GGA-PBEsol run on ordered In0.8Al0.2Sb [No. 119] finished: lowest optical-branch frequency at the BZ center (negative for an imaginary mode) = 26.52 1/cm, directionally averaged linear coefficient of thermal expansion (CTE) at 300 K = 3.593 ×10⁻⁶ K⁻¹, macroscopic Grüneisen parameter at 300 K = 0.405, C_p(300 K) = 47.92 J/(mol K), absolute entropy at 298.15 K = 85.96 J/(mol K)
r²SCAN run on YCu2GaAl [Imm2] finished: E_hull = 74 meV per atom, cohesive energy (E_coh) = 4.10 eV/atom, N(E_F) = 0.48 per eV per atom, bare linear specific-heat coefficient γ_b = 5.70 mJ/(mol K²), D_calc = 6.11 g/cc